Q: What does MACE-MPA-0+D3(BJ) (machine-learned potential) give for InSbSe₃ in Cmc2₁, #36 (+3% uniaxial strain along [100])?
A: The frequency of the lowest Γ-point optical mode (negative values denote imaginary frequencies) is 27.25 cm^-1.

Q: What does DFT-r2SCAN give for AgMgInS₃ in Cm, #8?
A: The frequency of the lowest Γ-point optical mode (negative values denote imaginary frequencies) is 39.73 cm^-1.